* LaFe2CAs (space group No. 63): DFT (r2SCAN) largest atomic moment 2.28 μB, magnetisation 0.00 T, size of the spin polarisation at Fermi level 0.00 %, lead of parallel spins over the best other order -253 meV per magnetic atom
* AgBi2O3F (space group P21/m): hybrid DFT (HSE06) electronic permittivity 5.01, refractive index 2.24, birefringence 0.235, reflectance below the gap 0.146, electronic polarisability 15.3 Å³ per formula unit
* cubic SrHg (110) on top of cubic NaCl (110), lattice match 3: r²SCAN+rVV10 (remark: this method failed a lab check: work of separation) work of separation 0.833 J/m²
* a-Si3N4, Cl at the N position (Cl_N): hybrid DFT (HSE06) (remark: this method failed its lab check in oxides; a learned potential made the glass; the carrier often lies away from the defect) standard deviation over sites of the transition level above valence band (0/-1) 0.55 eV
* C14H18F2N6O6 (space group P-1): r²SCAN with spin–orbit coupling valence spin splitting 0.00 meV, valence spin splitting coefficient α 0.00 eV Å, conduction spin splitting 0.00 meV, conduction spin splitting coefficient α 0.00 eV Å
* Sr2ZnMoO6 (space group I4/m), Tb on Sr's site: r²SCAN with HSE06 band edges (remark: further charges may be stable) zero phonon line (hole capture at charge 0) 2.90 eV, relaxation energy (hole capture at charge 0) 0.78 eV, mean phonon energy (hole capture at charge 0) 71 meV, lower bound on the Huang Rhys factor (hole capture at charge 0) 11.0, classical barrier to nonradiative capture (hole capture at charge 0) 1.45 eV, emission peak if radiative (hole capture at charge 0) 2.12 eV
* Cs2PtP2 (space group No. 63): r²SCAN with spin–orbit coupling valence spin splitting 0.00 meV, valence spin splitting coefficient α 0.00 eV Å, conduction spin splitting 0.00 meV, conduction spin splitting coefficient α 0.00 eV Å
* CaEuTe2 (space group No. 166): r²SCAN+rVV10 formation energy -1.94 eV/atom
* BS2F3 (space group No. 15), holes: HSE06 with spin–orbit coupling highest power factor over relaxation time (300 K) 24 ×10¹⁰ W/(m K² s), highest power factor over relaxation time (600 K) 49 ×10¹⁰ W/(m K² s), highest power factor over relaxation time (900 K) 67 ×10¹⁰ W/(m K² s)
* PtS2 (platinum disulphide) (space group No. 166), S self-interstitial (S_i), under the most favorable growth conditions for the defect: r²SCAN+rVV10 with HSE06 band edges (remark: further charges may be stable) formation energy with Fermi level in mid gap 1.23 eV
* Al2TeS2 (space group No. 109): r²SCAN+rVV10 vibrational free energy (50 K) 46 meV/atom, vibrational free energy (100 K) 43 meV/atom, vibrational free energy (200 K) 27 meV/atom, vibrational free energy (298 K) 3 meV/atom, vibrational free energy (600 K) -112 meV/atom, vibrational free energy (1000 K) -322 meV/atom
* TiNbCu (space group P4/nmm): DFT (r2SCAN) mean Bader charge (Ti) 1.07 e, mean Bader charge (Nb) -0.36 e, mean Bader charge (Cu) -0.71 e